MnPd₄Cu₃Ni [Fmm2] | r²SCAN | mean atomic volume 13.3 A^3/atom